Calculated properties

Ir2 Ni1 Pt1 (Pmm2) by DFT-r2SCAN -> closest Ni–Ir contact distance 2.59 Å, closest Ir–Pt contact distance 2.63 Å
O12 P3 Ti1 W1 Zn1 (R3c) by r2SCAN+U -> dE_g/dP -0.9 meV/GPa, calculated bandgap volume deformation potential α<sub>V</sub> 0.12 eV, calculated derivative of the smallest direct gap with respect to ln V 0.12 eV, d ln μ/d ln V of the magnetic moment μ 0.10, B 135 GPa
Cd1 Lu5 O18 Sc5 Si1 (P1) by r2SCAN0 -> calculated smallest direct band-gap energy E<sub>g</sub>,dir 5.66 eV, density 6.81 g/cm³, decomposition energy (negative if stable) 73 meV per atom
Pt1 S1 Sb1 (P2<sub>1</sub>3) by DFT-r2SCAN -> imaginary part of the interband dielectric function at 3 eV 12, imaginary part of the interband dielectric function at 5 eV 11
P42/mnm MgF2(100) on Fm-3m SnTe(100) by r2SCAN+rVV10 -> work of separation 0.317 J/m^2, shortest film–substrate distance 2.79 Å, interface dipole potential step ΔV 0.218 eV
Ag2 Br6 Pd1 (P-31m) by WC -> single-crystal elastic constant C44 10.33 GPa, VRH Poisson's ratio 0.416, isotropic aggregate V<sub>P</sub> 3.347 km/s, v<sub>t</sub> (polycrystal) 1.267 km/s, Debye temperature derived from elastic moduli 146.4 K
Fe1 La2 O6 Pd1 (R-3), Pt<sub>Pd</sub>, 1/4 substitution by DFT-r2SCAN (remark: not the ground state; doubtful) -> energy of substitution -0.18 eV
Co1 Fe1 Nb1 (Imma) by DFT-r2SCAN -> unscreened plasma frequency 3.50 eV, RMS Fermi velocity 2.83 ×10⁵ m/s, ρλ 12.1 ×10⁻¹⁶ Ω m², minimum unscreened plasma frequency 3.49 eV, highest plasma frequency ω<sub>p</sub> in any direction 3.52 eV, ρλ product along the best axis 11.9 ×10⁻¹⁶ Ω m²
Al1 N1, (N<sub>i</sub> + N<sub>i</sub>) complex by DFT-HSE06 (remark: the host may rearrange around N_i–N_i(-4); N_i–N_i(-4) may not be converged) -> binding energy E<sub>b</sub> (Fermi level at the conduction band minimum, energy released on pairing) -1.38 eV
Ba1 Cu7 K3 S6 (C2/m) by DFT-r2SCAN -> ΔE<sub>hull</sub> 0.0 meV per atom, cohesive energy E<sub>c</sub> 3.79 eV per atom, density 4.08 g/cm³
Cr1 Hf2 N4 Zr1 (Pmmm) by HSE12s -> min. optical phonon freq. at Γ (imag. as negative) 120.1 1/cm
Cu1 I1 O2 Sr2 (R-3m) by DFT-r2SCAN -> valence-band hole effective mass within the ab plane 12 m_e
Co2 H9 K3 (P6<sub>3</sub>/mmc) by r2SCAN shifted to the HSE06 gap -> optical absorption edge at 1 μm⁻¹ (direct transitions only) 3.99 eV, calculated energy difference ΔE (absorption onset minus band gap) 0.09 eV, optical absorption edge at 10 μm⁻¹ (direct transitions only) 6.25 eV, coefficient of direct absorption for 589 nm light 0.00 per μm, η<sub>max</sub> of an ideal 0.5 μm thick solar cell (direct transitions only) 0.0 %
F1 N1 O2 (Cmc2<sub>1</sub>) by DFT-HSE06 -> calculated smallest direct band-gap energy E<sub>g</sub>,dir 6.64 eV
AgInS2 (Pna21), electrons by r2SCAN+SOC -> Seebeck coefficient (1e+18 cm⁻³ doping, 900 K) -395 μV/K, Seebeck coefficient (1e+19 cm⁻³ doping, 900 K) -211 μV/K, Seebeck coefficient (1e+20 cm⁻³ doping, 900 K) -78 μV/K
Pd1 Pt7 (Fm-3m) by DFT-r2SCAN -> incompressibility 254 GPa